Calculated properties

Within PBE+U, NaCoAlF6 in P321 is found to have a unit cell volume of 319.4 Å³, a number of formula units Z of 3 and a volume per atom of 11.83 Å³. Within PBEsol, Tl2PtCl4Br2 in I4/mmm is found to have a unit cell volume of 478.6 Å³, a number of atoms in the cell of 18 and a volume per atom of 26.59 Å³. Within r²SCAN+rVV10, CNS2F5 in P-1 is found to have a unit cell volume of 259.6 Å³ and a number of atoms in the cell of 18. RbZnP in P4/nmm was studied in r²SCAN+rVV10, where its unit cell volume equals 141.8 Å³, its number of formula units Z equals 2 and its volume per atom equals 23.63 Å³.